Q: What does r2SCAN+rVV10 give for BiSb5 [Cc]?
A: The average QTAIM atomic volume of Bi is 31.8 Å3 and the average QTAIM atomic volume of Sb is 31.6 Å3.

Q: What does r2SCAN+U give for AgCuSe2O8 [P-1, No. 2]?
A: The average QTAIM atomic volume of Ag is 15.9 Å3, the average QTAIM atomic volume of Cu is 9.2 Å3, the average QTAIM atomic volume of Se is 8.4 Å3 and the average QTAIM atomic volume of O is 14.7 Å3.

Q: What does r2SCAN+rVV10 give for HgCs2GeTe4 [I-42m, No. 121]?
A: The average QTAIM atomic volume of Cs is 35.5 Å3, the average QTAIM atomic volume of Hg is 29.1 Å3, the average QTAIM atomic volume of Ge is 20.4 Å3 and the average QTAIM atomic volume of Te is 45.5 Å3.

Task: estimate the DFT (r2SCAN) result for MgCu3Te4 [P-43m, No. 215].
Answer: average QTAIM atomic volume of Cu 16.8 Å3, average QTAIM atomic volume of Mg 6.0 Å3 and average QTAIM atomic volume of Te 35.4 Å3